compound, space group, method, result
Ba3As3P3N8O6, P1, hybrid DFT (HSE06), volume of the unit cell 323.2 Å³; number of formula units Z 1
LiTaPtZn, F-43m, DFT-PBEsol, volume of the unit cell 227.2 Å³; number of atoms in the cell 16
Cs2HgF4, I4/mmm, DFT (r2SCAN), volume of the unit cell 313.0 Å³; number of atoms in the cell 14; volume per atom 22.36 Å³
cinnabar (mercury sulfide), -, rev-vdW-DF2, volume of the unit cell 145.7 Å³; number of formula units Z 3; volume per atom 24.29 Å³
Y3RhPt2ZnSn2, Amm2, DFT (r2SCAN), volume of the unit cell 373.0 Å³; number of atoms in the cell 18
NiSb2O4, P42/mbc, r2SCAN+U, volume of the unit cell (28 atoms) 423.4 Å³
Ca2SnGeO6, I4/m, DFT-PBEsol, volume of the unit cell 228.8 Å³; number of atoms in the cell 20; volume per atom 11.44 Å³
ZnHf3N2, P63/mmc, DFT (r2SCAN), volume of the unit cell (12 atoms) 169.7 Å³; volume per atom 14.14 Å³
alpha-quartz germanium dioxide, -, rigid-ion Morse (force field), volume of the unit cell 149.6 Å³; number of formula units Z 3; volume per atom 16.62 Å³
indium dibromide (InBr2), Pnna, r2SCANh, volume of the unit cell 875.3 Å³; number of atoms in the cell 24; volume per atom 36.47 Å³
LaScSi2O7, C2, SevenNet-l3i5 (machine-learned potential), volume of the unit cell (Z = 2) 287.8 Å³
LuVO3 perovskite, -, r2SCAN+U, volume of the unit cell 219.0 Å³; number of formula units Z 4; volume per atom 10.95 Å³
β-Ti3Au, -, r2SCAN+rVV10, volume of the unit cell (Z = 2) 130.4 Å³
MgMoN2, P63/mmc, DFT (r2SCAN), volume of the unit cell (Z = 2) 77.12 Å³
Al7NP3As3, R3m, DFT-PBEsol, volume of the unit cell (hexagonal axes) 838.2 Å³; number of atoms in the cell 42; volume per atom 19.96 Å³
niobium-germanium (Nb3Ge), Pm-3m, r2SCAN+rVV10, volume of the unit cell (Z = 1) 67.79 Å³